r²SCAN gives TlCuTiSe3 in P21/m a shortest Cu–Se bond length of 2.39 Å, a shortest Ti–Se bond length of 2.49 Å and a shortest Tl–Se bond length of 3.21 Å.

r²SCAN predicts that orthorhombic Mg8Pt2Au in #71 has an atomic volume of 18 Å³/atom.

r²SCAN gives tetragonal YMg3Ag4 in #123 a shortest Mg–Ag bond length of 2.87 Å and a shortest Y–Ag bond length of 3.03 Å.

AM05 gives Ag2SnF6 in P-31m a direction-averaged optical dielectric constant of 2.892 and a n_avg (long-wavelength limit, mean over directions) of 1.701.